First-principles data

With r2SCAN, we obtain for ScFeF₅ (Cmcm) a magnetic moment per formula unit of 0.00 μB. Calculations on CuNiF₅ (C2/c) with r²SCAN+U yield a magnetic moment per formula unit of 0.00 μB. With r2SCAN, we obtain for La₂Mn₂GeSi (P4mm) a magnetic moment per formula unit of 0.00 μB. Calculations on TiO(SO₄)·H₂O (P2₁2₁2₁) with r²SCAN+rVV10 yield a magnetic moment per formula unit of 0.00 μB. With r²SCAN+rVV10, we obtain for K₃Ba₃AsP₂ (P6̄2m) a magnetic moment per formula unit of 0.00 μB. Calculations on MoSi2-type FeAl₂ (I4/mmm) with r2SCAN yield a magnetic moment per formula unit of 0.00 μB. Calculations on VSi2I6 (C2/m) with LDA (remark: another spin order may be lower) yield a magnetic moment per formula unit of 3.00 μB. Calculations on BaCu₂As₄ (I4/mmm) with r2SCAN yield a magnetic moment per formula unit of 0.00 μB. Calculations on NaAlSi₃ (P3m1) with r²SCAN+rVV10 yield a magnetic moment per formula unit of 0.00 μB. With PBEsol+SOC, we obtain for Co₄Al₃GaGe₄ (I4mm) (remark: another spin order may be lower) a magnetic moment per formula unit of 1.84 μB. With r²SCAN+U, we obtain for cerium(IV) germanate (CeGeO₄) (I4₁/a) a magnetic moment per formula unit of 0.00 μB. Calculations on trimanganese silicide (Mn₃Si) (P6₃/mmc) with HISS (remark: not the ground state) yield a magnetic moment per formula unit of 10.05 μB. Calculations on CsRbPtC₂ (P3m1) with r²SCAN+rVV10 yield a magnetic moment per formula unit of 0.00 μB. Calculations on MnVO₄ (Cmcm) with r²SCAN+U yield a magnetic moment per formula unit of 0.00 μB. Calculations on ZrV (Pm3̄m) with PBE (remark: other calculations of this phase find no net moment) yield a magnetic moment per formula unit of 2.14 μB. Calculations on NaLi2CeI6 (R3) with r²SCAN+U yield a magnetic moment per formula unit of 1.0 μB. Calculations on Cd₂TiMnO₆ (P4/mmm) with PBE (remark: another spin order may be lower) yield a magnetic moment per formula unit of 3.04 μB. With PBEsol+SOC, we obtain for PrAuSi (P6₃mc) (remark: another spin order may be lower) a magnetic moment per formula unit of 2.05 μB. Calculations on BaCoPtSn2 (P4/nmm) with PBE (remark: another spin order may be lower) yield a magnetic moment per formula unit of 0.68 μB. Calculations on TlOCN (Ima2) with r2SCAN yield a magnetic moment per formula unit of 0.00 μB. Calculations on ThBeB (P6̄m2) with PBE yield a magnetic moment per formula unit of 0.00 μB. Calculations on Mg₅CoO₆ (C2/m) with PBE+U yield a magnetic moment per formula unit of 0.00 μB. With r2SCAN, we obtain for LaPS (Pnma) a magnetic moment per formula unit of 0.00 μB. With r²SCAN+rVV10, we obtain for CuRuO4 (P21/c) a magnetic moment per formula unit of 0.00 μB. Calculations on LiTiTe2 (P-3m1) with r²SCAN+SOC yield a magnetic moment per formula unit of 1.00 μB. With r2SCAN, we obtain for bismuth iridate (Bi₂Ir₂O₇) (Fd3̄m) a magnetic moment per formula unit of 0.00 μB. Calculations on PrRhGe₃ (I4mm) with r2SCAN (remark: 4f moments left out) yield a magnetic moment per formula unit of 0.00 μB. With r2SCAN, we obtain for YZn₃CoO₆ (R3m) a magnetic moment per formula unit of 0.00 μB. Calculations on MnNi (P4/mmm) with B3LYP yield a magnetic moment per formula unit of 5.0 μB. With r²SCAN+rVV10, we obtain for Sc₄SeS₃ (Cmmm) a magnetic moment per formula unit of 0.00 μB. With r²SCAN+U, we obtain for pseudobrookite magnesium dititanate a magnetic moment per formula unit of 0.00 μB. Calculations on Na₃Mn₂P₃ (P1̄) with r2SCAN yield a magnetic moment per formula unit of 0.00 μB.